Simulation summary

According to r²SCAN+rVV10, rhombohedral As₂Ga₂S₃Te₃ [R3m] (+1% (0001) biaxial strain) has an out-of-plane strain ε_⊥ for the (0001) orientation of -1.059 %.
According to r²SCAN+D3(BJ), trigonal NbSnS₂Se₂ [P3̄m1] (+2.4% (0001) biaxial strain) has an out-of-plane strain ε_⊥ for the (0001) orientation of -1.705 %.
According to r²SCAN+D3(BJ), trigonal Sn₅SSe₅Te₄ [P3m1] (+1% (0001) biaxial strain) has an out-of-plane strain ε_⊥ for the (0001) orientation of -1.131 %.
At the r²SCAN+D3(BJ) level, Pt3TeSSe4 [P3m1] (-1% biaxial strain in the (0001) plane) shows an out-of-plane strain ε_⊥ for the (0001) orientation of 2.264 %.
At the r²SCAN+D3(BJ) level, trigonal HfSn₃SSe₇ [P3m1] (+2.4% (0001) biaxial strain) shows an out-of-plane strain ε_⊥ for the (0001) orientation of -1.861 %.
At the HSE06 hybrid DFT level, BaSiO3 [R-3m] (-1.5% biaxial strain in the (0001) plane) shows an out-of-plane strain ε_⊥ for the (0001) orientation of 0.319 %.
At the r2SCAN meta-GGA level, SrThBr6 [R-3] (-2% biaxial strain in the (0001) plane) shows an out-of-plane strain ε_⊥ for the (0001) orientation of 1.931 %.